With r2SCAN, we obtain for monoclinic Ba$_{4}$GaO (P2$_{1}$/m) a modulus of rigidity of 8 GPa and a modulus of elasticity of 20 GPa. Calculations on tetragonal Mo$_{5}$Pt$_{4}$ (I4/mmm) with r2SCAN yield a modulus of rigidity of 111 GPa, a modulus of elasticity of 294 GPa, a ν of 0.32, a density of 15.2 g/cm³, a bulk modulus (K) of 277 GPa and an A^U of 1.3. With r2SCAN, we obtain for orthorhombic V$_{5}$Mo (Cmmm) a modulus of rigidity of 47.2 GPa, a modulus of elasticity of 130 GPa, a ν of 0.37, a density of 7.08 g/cm³, a bulk modulus (K) of 169 GPa and an A^U of 1.4. With r2SCAN, we obtain for orthorhombic Zr$_{2}$AlSe (Cmcm) a modulus of rigidity of 54.2 GPa, a modulus of elasticity of 139 GPa, a ν of 0.28, a density of 5.97 g/cm³, a bulk modulus (K) of 104 GPa and an A^U of 1.3. Calculations on rhombohedral Sr$_{2}$Mg$_{3}$In (R-3m) with r2SCAN yield a modulus of rigidity of 21.1 GPa, a modulus of elasticity of 51.5 GPa, a ν of 0.22, a density of 3.34 g/cm³, a bulk modulus (K) of 30.8 GPa and an A^U of 0.18. With r2SCAN, we obtain for tetragonal Ta$_{2}$ZnGa$_{2}$Al$_{3}$ (P-4m2) a modulus of rigidity of 105 GPa and a modulus of elasticity of 252 GPa. Calculations on Li3Mn5Ni5Ge5 (I-4m2) with r2SCAN yield a modulus of rigidity of 62 GPa and a modulus of elasticity of 157 GPa. Calculations on monoclinic manganese(III) fluoride (MnF$_{3}$) (C2/c) with r2SCAN+U yield a modulus of rigidity of 23.4 GPa, a modulus of elasticity of 54.0 GPa, a ν of 0.16, a density of 3.67 g/cm³, a bulk modulus (K) of 20.4 GPa and an A^U of 3.2. In experiments on it, the density is 3.701 g/cm³ (monoclinic, VF3 type, powder, 291 K, X-ray diffraction). With r2SCAN, we obtain for Ti2Cr2AlC3 (P63/mmc) a modulus of rigidity of 142 GPa, a modulus of elasticity of 339 GPa, a ν of 0.19, a density of 4.96 g/cm³, a bulk modulus (K) of 183 GPa and an A^U of 0.04. With r2SCAN, we obtain for orthorhombic BaZnOSe (Cmcm) a modulus of rigidity of 35 GPa and a modulus of elasticity of 88 GPa. Calculations on monoclinic Sr$_{3}$Mg$_{2}$Ag$_{4}$ (C2/m) with r2SCAN yield a modulus of rigidity of 15.3 GPa, a modulus of elasticity of 40.4 GPa, a ν of 0.32, a density of 4.89 g/cm³, a bulk modulus (K) of 36.5 GPa and an A^U of 0.21. With r2SCAN, we obtain for cubic CoGaGe (F-43m) a modulus of rigidity of 44.9 GPa, a modulus of elasticity of 122 GPa, a ν of 0.36, a density of 7.67 g/cm³, a bulk modulus (K) of 142 GPa and an A^U of 0.11. With r2SCAN, we obtain for Rh2Ir (P63/mmc) a modulus of rigidity of 164 GPa and a modulus of elasticity of 418 GPa. With r2SCAN+rVV10, we obtain for trigonal SrAs$_{2}$O$_{6}$ (P-31m) a modulus of rigidity of 67 GPa and a modulus of elasticity of 172 GPa. Calculations on tetragonal ordered Mg$_{0.5}$Cd$_{0.5}$BeSe$_{2}$ (I-42m) with r2SCAN+rVV10 yield a modulus of rigidity of 28 GPa and a modulus of elasticity of 73 GPa. With r2SCAN, we obtain for Y6C2O2N (C2/m) a modulus of rigidity of 85 GPa and a modulus of elasticity of 206 GPa.